First-principles data

tavorite Fe(SO₄)F [C2/c, No. 15], start: r²SCAN by G₀W₀@r²SCAN → r2SCAN+G0W0 band gap 4.22 eV, smallest same-spin direct gap from G0W0 on top of r²SCAN 4.24 eV, spin splitting of the conduction band edge (r2SCAN+G0W0) 0.00 eV, exchange splitting of the valence band maximum from G₀W₀ on top of r²SCAN 0.00 eV
ilmenite CoMnO₃, start: r²SCAN by G₀W₀@r²SCAN → r2SCAN+G0W0 band gap 0.99 eV, smallest same-spin direct gap from G0W0 on top of r²SCAN 1.02 eV, spin splitting of the conduction band edge (r2SCAN+G0W0) 0.31 eV, exchange splitting of the valence band maximum from G₀W₀ on top of r²SCAN 1.10 eV